DFT results

Compound; Symmetry; Method; Result
chalcopyrite lithium gallium ditelluride; -; DFT-LDA; "conventional cell volume 459.2 Å³; number of formula units Z 4"
SnO2; I4/mmm; GGA-PBEsol; volume of the unit cell (Z = 8) 706.0 Å³
Ga4Al2PAs5; No. 8; GFN1-xTB (tight binding); "unit cell volume 551.6 Å³; number of atoms in the cell 24"
Si4Ge3C; No. 215; GFN1-xTB (tight binding); conventional cell volume (8 atoms) 155.9 Å³
NiAu5In2; No. 25; MACE-MPA-0 (machine-learned potential); "conventional cell volume (Z = 1) 144.0 Å³; volume per atom 18.00 Å³"
LaYTa2O8; No. 3; vdW-DF-cx; unit cell volume (12 atoms) 155.1 Å³
ZrRh3B2; P6/mmm; SevenNet-l3i5 (machine-learned potential); "conventional cell volume 77.18 Å³; number of formula units Z 1"
FeSi-type chromium monosilicide; -; rVV10; unit cell volume (Z = 4) 97.76 Å³
Fe2CoPd; R3m; GGA-PBE; "unit cell volume (hexagonal axes, 12 atoms) 153.6 Å³; volume per atom 12.80 Å³"
zirconium orthosilicate; No. 47; GGA-PBE; "unit cell volume 129.8 Å³; number of atoms in the cell 12; volume per atom 10.82 Å³"
chalcopyrite copper gallium ditelluride; -; PET-OMat-S (machine-learned potential); unit cell volume (16 atoms) 451.2 Å³
B2Al8P2Sb7As; Pm; r²SCAN; "unit cell volume 493.9 Å³; number of formula units Z 1"
ordered In0.8Ga0.2Sb; No. 44; r²SCAN; unit-cell volume (20 atoms) 678.0 Å³
Li8S3O; No. 221; GGA-PBEsol; "conventional cell volume 158.0 Å³; number of formula units Z 1"
V8CrMn2; No. 12; r²SCAN; "volume of the conventional unit cell 282.9 Å³; number of atoms in the cell 22"
Ag2MgSnTe4; No. 82; HSE06+D3; "volume of the unit cell (Z = 2) 509.3 Å³; volume per atom 31.83 Å³"
Zn7S2Se2Te3; R3m; Stillinger-Weber (force field); "volume of the unit cell (hexagonal axes) 1029 Å³; number of atoms in the cell 42"
Ge2O3S; No. 5; r²SCAN; "unit cell volume 215.0 Å³; number of formula units Z 2; volume per atom 17.92 Å³"
Tl2TiCl2F4; No. 12; r²SCAN; "unit cell volume 367.7 Å³; number of formula units Z 2"
RaPd5; No. 191; GGA-PBEsol; unit cell volume (Z = 1) 114.5 Å³
CsNa2As; Pmmn; MACE-MPA-0 (machine-learned potential); "unit cell volume 271.8 Å³; number of atoms in the cell 8"
In2AlAsSb2; No. 22; GGA-PBEsol; volume of the unit cell (24 atoms) 575.5 Å³
InGaAlN3; P3m1; GGA-PBE; cell volume (Z = 2) 153.1 Å³
YSe2S; No. 63; HSE06+D3; "unit cell volume 330.1 Å³; number of formula units Z 4; volume per atom 20.63 Å³"